When yttrium pentaphosphide (YP5) (space group P21/m, no. 11) is calculated with first-order quasi-harmonic phonons in HSE06 (with r²SCAN's k-mesh correction), the mean linear thermal expansion at 300 K by HSE06 is 5.8 10⁻⁶/K, the mean linear thermal expansion from 300 to 1000 K by HSE06 is 6.5 10⁻⁶/K, the mean Grüneisen parameter at 300 K by HSE06 is 0.68, the thermal pressure coefficient at 300 K by HSE06 is 1.17 MPa/K, the Reuss bulk modulus at 300 K by HSE06 is 66.5 GPa and the heat capacity at constant pressure at 300 K by HSE06 is 126.0 J/(mol K).
When BaRh3In2 (space group P6/mmm, no. 191) is calculated with DFT-r2SCAN, the energy above hull is 10 meV/atom, the cohesive energy is 4.29 eV/atom, the states at Fermi level is 0.52 per eV per atom, the unenhanced Sommerfeld coefficient is 7.32 mJ/(mol K²) and the density is 8.90 g/cm³.
We ran DFT-r2SCAN on Ca4CuIn12 (space group Im-3m) and found that its energy above hull is 54 meV/atom, its cohesive energy is 2.79 eV/atom, its states at Fermi level is 0.44 per eV per atom, its unenhanced Sommerfeld coefficient is 17.7 mJ/(mol K²) and its density is 6.26 g/cm³.
We ran DFT-r2SCAN on CaMg14Sb (space group Amm2, no. 38) and found that its energy above hull is 109 meV/atom, its cohesive energy is 1.84 eV/atom, its states at Fermi level is 0.38 per eV per atom, its unenhanced Sommerfeld coefficient is 14.4 mJ/(mol K²), its density is 2.22 g/cm³ and its formation energy with spin-orbit coupling is -0.058 eV/atom.
We ran DFT-r2SCAN on Pa3Pu2O9 (space group I-4m2, no. 119) and found that its energy above hull is 29 meV/atom, its cohesive energy is 7.36 eV/atom, its states at Fermi level is 0.42 per eV per atom, its unenhanced Sommerfeld coefficient is 13.9 mJ/(mol K²), its density is 10.85 g/cm³ and its formation energy with spin-orbit coupling is -3.707 eV/atom.
When IrPtSi (space group F-43m, no. 216) is calculated with DFT-PBEsol, the lowest optical phonon at the zone centre (negative if imaginary) is 187.6 cm⁻¹, the mean linear thermal expansion coefficient at 300 K is 6.281 10⁻⁶/K, the mean Grüneisen parameter at 300 K is 1.946, the heat capacity at constant pressure at 300 K is 68.46 J/(mol K) and the entropy at 298.15 K is 88.32 J/(mol K).
When ordered In0.5Ga1.5Sn (space group Cmcm, no. 63) is calculated with DFT-r2SCAN, the energy above hull is 105 meV/atom, the cohesive energy is 2.80 eV/atom, the states at Fermi level is 0.42 per eV per atom, the unenhanced Sommerfeld coefficient is 2.94 mJ/(mol K²), the density is 6.53 g/cm³ and the formation energy with spin-orbit coupling is 0.107 eV/atom.
When PdPt4Zn (space group P-1, no. 2) is calculated with DFT-r2SCAN, the energy above hull is 56 meV/atom, the cohesive energy is 4.93 eV/atom, the states at Fermi level is 1.02 per eV per atom, the unenhanced Sommerfeld coefficient is 14.52 mJ/(mol K²), the density is 17.65 g/cm³ and the formation energy with spin-orbit coupling is -0.207 eV/atom.